Computed values

At the r²SCAN+rVV10 level, the (001) surface of K3BP2 (space group C2/c) (ending in K over P) shows a surface energy of 0.36 J/m2.
At the r²SCAN+rVV10 level, a (001)-oriented surface of Cs2RbBiTe3 (space group Pnma) (remark: perhaps lowered by a distortion) shows a surface energy of 0.22 J/m2.
At the r2SCAN level, a (110)-oriented surface of LiAgSb (space group F-43m) shows a surface energy of 0.65 J/m2.
According to r2SCAN, a (011)-oriented surface of La7YGa8O24 (space group Pm) has a surface energy of 1.23 J/m2.
At the LDA level, a (131)-oriented surface of HoCoNi2B2 (space group Cmmm) (treated as non-magnetic) shows a surface energy of 2.40 J/m2.
According to r2SCAN, a (010)-oriented surface of Sc5CO5 (space group C2/m) has a surface energy of 1.11 J/m2.
According to r²SCAN+rVV10, the (010) surface of CsNaPbO3 (space group C2/c) has a surface energy of 0.66 J/m2.
At the r2SCAN level, a (210)-oriented surface of TiW3 (space group Fm-3m) shows a surface energy of 3.39 J/m2.
According to r2SCAN, the (112) surface of Ru2TiSb (space group I4/mmm) has a surface energy of 1.31 J/m2.
At the r2SCAN level, a (010)-oriented surface of Na2Zn(OH)4 (space group P21/c) (H termination above Na, H (out of OH2), O, OH (out of OH2) and OH) shows a surface energy of 0.46 J/m2.
According to r²SCAN+rVV10, a (111)-oriented surface of RbCuTe2 (space group P21/c) has a surface energy of 0.26 J/m2.
According to r2SCAN, a (010)-oriented surface of Cs2BaSn2S4 (space group C2/m) (slab thickness = 4.1 Å) has a surface energy of 0.23 J/m2.
At the r2SCAN level, the (150) surface of YAu4Si2 (space group Cmmm) shows a surface energy of 0.97 J/m2.
At the r²SCAN+U level, a (001)-oriented surface of Mg3V7Si5O20 (space group C2/m) shows a surface energy of 1.92 J/m2.
At the r2SCAN level, the (010) surface of ZrRh (space group Cmcm) (ending in Zr over Rh) shows a surface energy of 1.76 J/m2.
At the r2SCAN level, a (001)-oriented surface of La8Fe4Ti4GeAsP2N12 (space group Pmm2) shows a surface energy of 1.31 J/m2.
According to r2SCAN, a (110)-oriented surface of ZnBe3Se4 (space group P-43m) has a surface energy of 0.50 J/m2.
According to r2SCAN, a (010)-oriented surface of GaSbO4 (space group P21/c) has a surface energy of 1.29 J/m2.
According to r2SCAN, a (20-21)-oriented surface of ZrTi2 (space group P6/mmm) has a surface energy of 1.85 J/m2.
At the r2SCAN level, a (010)-oriented surface of Mg2CdSe3 (space group Cc) (slab thickness = 6.3 Å) shows a surface energy of 0.49 J/m2.
At the r2SCAN level, a (001)-oriented surface of RbBa7W8O32 (space group P1) shows a surface energy of 0.39 J/m2.
According to r2SCAN, a (001)-oriented surface of Er5Au2Sb (space group I4/mcm) (half a plane of Sb termination above 2 Er) has a surface energy of 0.92 J/m2.
At the r²SCAN+U level, a (111)-oriented surface of NiNb2O6 (space group P42/mnm) shows a surface energy of 1.17 J/m2.
According to r2SCAN, a (42-1)-oriented surface of Gd2MoO6 (space group C2/c) has a surface energy of 0.83 J/m2.